Hf1 In6 Mg5 (Immm); DFT-r2SCAN; ΔHf: -0.14 eV per atom
Al1 Ir2 Zn1 (P4/mmm); vdW-DF3-opt2; ΔHf: -0.60 eV per atom
Ge1 S2 Sn1 (P2_1/c), 2/2 SL; r2SCAN+rVV10; ΔHf: -0.44 eV per atom
Ba2 Ir1 O6 Pd1 (I4/m); DFT-r2SCAN; ΔHf: -1.72 eV per atom
Cl2 Fr3 H1 (P-3m1); PET-MAD-S 1.6+D3(BJ) (machine-learned potential); ΔHf: -1.49 eV per atom
SrMg6Al2 (P4/mmm); DFT-r2SCAN; ΔHf: -0.08 eV per atom
Co1 P2 U1 (I4/mmm); DFT (LDA) (remark: doubtful); ΔHf: -0.85 eV per atom
Cd3 Cl8 Zn1 (R-3m); r2SCAN+rVV10; ΔHf: -1.42 eV per atom